{"compound": "GaSb containing 10^20.54 Be atoms/cm³, grown at 700 °C and anion richness 1 (0 = anion-poor, 1 = anion-rich)", "method": "VASP (PBEsol)", "decimal logarithm of the hole number density per cubic centimetre": 20.54}